Calculated properties

When Cl4SSc4Se3 (space group Fmm2, #42) is calculated with PET-OMat-S+D3(BJ) (machine-learned potential), the cell volume is 1146 Å³ and the number of formula units Z is 4.
When Al5Ti3 (space group Fmm2, #42) is calculated with PBEsol, the cell volume is 515.2 Å³, the number of formula units Z is 4 and the volume per atom is 16.10 Å³.
When GaInPSb (space group Pmm2, #25) is calculated with SevenNet-0 (machine-learned potential), the cell volume (4 atoms) is 112.1 Å³.
When ScSe3Y (space group R3c, #161) is calculated with r²SCAN+rVV10, the cell volume (hexagonal axes, 30 atoms) is 783.3 Å³ and the volume per atom is 26.11 Å³.
When Cr2O8Sr3 (space group R-3m, #166) is calculated with revPBE, the cell volume (hexagonal axes, 39 atoms) is 575.6 Å³.
We ran r²SCAN on AlC2Ti3 (space group P6_3/mmc, #194) and found that its cell volume (12 atoms) is 152.0 Å³.
When CsCl-type LaMg is calculated with WC, the cell volume (Z = 1) is 59.79 Å³.
We ran SevenNet-l3i5 (machine-learned potential) on As4Sc3Y (space group Cmmm, #65) and found that its cell volume (16 atoms) is 348.6 Å³.
We ran PBE on CuLaZn (space group Imm2, #44) and found that its cell volume (Z = 4) is 257.9 Å³.
We ran r²SCAN on CaTe (space group P6_3/mmc, #194) and found that its cell volume is 160.1 Å³ and its number of formula units Z is 2.
We ran LDA on CuMg3N (space group Pm-3m, #221) and found that its cell volume (Z = 1) is 71.14 Å³.
When S5SeTeZn7 (space group R3m, #160) is calculated with r²SCAN, the cell volume (hexagonal axes) is 891.7 Å³ and the number of formula units Z is 3.
When GaN (space group Fmm2, #42) is calculated with rev-vdW-DF2, the cell volume (8 atoms) is 110.1 Å³.
We ran SCAN+rVV10 on YNbO4 (space group Cmmm) and found that its cell volume (12 atoms) is 157.6 Å³.
When TeSeO6 (space group Pmma) is calculated with PBE, the cell volume (16 atoms) is 222.3 Å³.
When SiZr (space group Cmcm, #63) is calculated with PBE, the cell volume (Z = 4) is 165.4 Å³.